Task: estimate the r2SCAN result for a LaCu2/Si(110) Schottky contact.
Answer: interface energy per unit area -0.35 J m⁻²

Task: estimate the r²SCAN+U result for NaCo2AlF8 (P2/m, no. 10).
Answer: convex hull distance ΔE_hull 35 meV atom⁻¹ and density ρ 3.86 g/cc

Q: What does EV93 give for CdHgZn2S4 (I-42m, no. 121) (at the lattice parameters of MgHgZn2S4)?
A: The mean high-frequency relative permittivity is 5.904 and the mean long-wavelength refractive index is 2.430.

Q: What does r2SCAN give for MgTiCu4In2 (P4/mmm, no. 123)?
A: The N(EF) is 0.20 per eV per atom.